First-principles data

compound, space group, system, experiment, functional, longitudinal speed of sound in a polycrystal [km/s], transverse speed of sound in a polycrystal [km/s], elastic Debye temperature [K]
LaIr2, "Fd-3m, #227", -, -, PET-OMAD-S (machine-learned potential), 4.002, 1.889, 238.3
Li2PdO2, "Immm, #71", uniaxial [010] strain of -0.75%, -, PBEsol, 5.755, 3.075, 471.1
rock-salt YSb, "Fm-3m, #225", -, -, PET-OMAD-S (machine-learned potential), 4.311, 2.408, 261.1
Y3PbS4, Pm-3m, -, -, LDA, 5.123, 2.776, 333.8
B1 NaI, -, -, "longitudinal speed of sound 2.731 km/s (NaCl structure, polycrystal, derived from elastic constants and density, VRH average), transverse speed of sound 1.518 km/s (NaCl structure, polycrystal, derived from elastic constants and density, VRH average), Debye temperature 164 K (calorimetric, near 0 K, from T^3 law)", LDA, 2.944, 1.624, 172.2
zinc-blende GaAs, -, pressurized to 8 GPa, "GaAs (F-43m) at ambient pressure: longitudinal speed of sound 5.24 km/s, transverse speed of sound 3.35 km/s (300 K); GaAs (zincblende, F-43m) at ambient pressure: Debye temperature 344 K (300 K)", PET-OMAD-S (machine-learned potential), 5.129, 2.586, 315.0
Sc3PbC, "Pm-3m, #221", -, -, PET-OMAD-S (machine-learned potential), 5.610, 3.499, 435.7
PtCu3, "Pm-3m, #221", pressurized to 4.5 GPa, -, PET-OMAD-S (machine-learned potential), 4.603, 2.219, 324.1